First-principles data

Q: What does r²SCAN+rVV10 give for Fe4VSe5 in C2221?
A: The formation energy is -0.42 eV/atom.

Task: estimate the PET-OMat-S (machine-learned potential) result for Sr2CuIrIn4 in Amm2.
Answer: formation energy -0.36 eV/atom